First-principles data

Crystal	Symmetry	Theory	Electron DOS mass m_de [mₑ]	Effective density of states for electrons at T = 300 K [cm^-3]	gap to the next-higher conduction band [eV]	Hole effective mass m_p* [mₑ]	Effective hole mass for density of states calculations [mₑ]	N_v at 300 K [cm^-3]
CsNaTlAs	Imm2, No. 44	r²SCAN+rVV10	2.4	9.3e+19	2.09	0.49	1.2	3.1e+19
CuBSeS	I212121, No. 24	r2SCAN meta-GGA	0.88	2.1e+19	0.96	0.87	1.1	2.7e+19